Calculated properties

We ran r2SCAN+rVV10 on amorphous zirconium lanthanum barium germanium oxide (La/(Zr+La+Ba+Ge) = 0.38, Ba/(Zr+La+Ba+Ge) = 0.15, Ge/(Zr+La+Ba+Ge) = 0.07) (remark: a learned potential made the glass) and found that its S_vib(300 K) is 2.83 k_B per atom and its vibrational zero-point energy is 58.0 meV atom⁻¹.
We ran r2SCAN on full-Heusler Ni₂ZrGa and found that its isochoric heat capacity CV at T = 50 K is 33.2 J/(mol K), its isochoric heat capacity CV at T = 100 K is 68.4 J/(mol K), its isochoric heat capacity CV at T = 200 K is 90.0 J/(mol K), its isochoric heat capacity CV at T = 298 K is 95.2 J/(mol K), its isochoric heat capacity CV at T = 600 K is 98.4 J/(mol K) and its isochoric heat capacity CV at T = 1000 K is 99.2 J/(mol K).
When HfZr₆Ti₂ (P6/mmm) is calculated with r2SCAN, the formation energy relative to the convex hull is 52 meV atom⁻¹, the cohesive energy (E_coh) is 5.50 eV atom⁻¹, the electronic density of states at the Fermi level N(EF) is 0.89 per eV per atom, the Sommerfeld parameter γ from the bare DOS at EF is 18.81 mJ/(mol K²), the ρ_calc is 7.07 g/cm3 and the SOC-corrected formation energy is 0.041 eV atom⁻¹.
When Zr4C2SbAs (P-6m2) is calculated with r2SCAN, the formation energy relative to the convex hull is 48 meV atom⁻¹, the cohesive energy (E_coh) is 6.45 eV atom⁻¹, the electronic density of states at the Fermi level N(EF) is 0.62 per eV per atom, the Sommerfeld parameter γ from the bare DOS at EF is 11.68 mJ/(mol K²), the ρ_calc is 7.05 g/cm3 and the SOC-corrected formation energy is -1.023 eV atom⁻¹.